Calculated properties

## NaCl-type HgTe
DFT (PBE) results
conventional cell volume: 231.7 Å³
number of atoms in the cell: 8

## BiSbTe₃ (R3m)
PBE+D3(BJ) results
unit-cell volume (hexagonal axes, Z = 3): 488.0 Å³